By experiment, one obtains for Mo2C (α-Mo2C, orthorhombic, carbon ordered) a Sommerfeld coefficient of 6.81 mJ/(mol K²).
Measurements on Cd2Re2O7 (pyrochlore) yield a Sommerfeld coefficient of 25 mJ/(mol K²).
Measurements on CeSi1.85 (zero field, at 0 K) yield a Sommerfeld coefficient of 299 mJ/(mol K²).
Measurements on Zn yield a Sommerfeld coefficient of 0.638 mJ/(mol K²).
Measurements on Np (α) yield a Sommerfeld coefficient of 12.4 mJ/(mol K²).
By experiment, one obtains for MgCNi3 (Pm-3m, cubic anti-perovskite) a Sommerfeld coefficient of 33.6 mJ/(mol K²).
Measurements on Ce2Au3Sn6 (polycrystal, C/T fit from 6 to 10 K, above the Néel temperature; heavy fermion) yield a Sommerfeld coefficient of 700 mJ/(mol K²).
By experiment, one obtains for CeIrGe3 (I4mm, BaNiSn3 type) a Sommerfeld coefficient of 80 mJ/(mol K²).
Measurements on Ti0.75Nb0.25H1.94 (powder, dihydride) yield a Sommerfeld coefficient of 4.7 mJ/(mol K²).
Measurements on Re (P63/mmc, A3) yield a Sommerfeld coefficient of 2.35 mJ/(mol K²).
By experiment, one obtains for Cu a Sommerfeld coefficient of 0.744 mJ/(mol K²).
By experiment, one obtains for UGaCo (P-62m, Fe2P type) a Sommerfeld coefficient of 39.9 mJ/(mol K²).
By experiment, one obtains for Eu a Sommerfeld coefficient of 6 mJ/(mol K²).
Measurements on Nb yield a Sommerfeld coefficient of 7.66 mJ/(mol K²).
By experiment, one obtains for Ni a Sommerfeld coefficient of 6.67 mJ/(mol K²).
Measurements on Nb (bcc) yield a Sommerfeld coefficient of 7.66 mJ/(mol K²).